First-principles data

Formula & Symmetry & Theory & Co spin magnetic moment m$_{s}$ [μ_B] & measured \\
\hline
Co3O4 & Fd-3m & GGA-PBEsol & 2.01 & ordered moment = 3.4 μB (spinel, for Co, neutron diffraction) \\